Simulation summary

crystal, space group, case, method, adsorption energy of C by RPBE [eV]
GaCr₄Te₈, F4̄3m, (1 0 0) slab, RPBE, 4.14